Computed values

Within r²SCAN on a learned potential's paths, Ti migration by the interstitial mechanism in Ti3Al [P63/mmc] (path: the easiest) is found to have a diffusion barrier of 1.26 eV.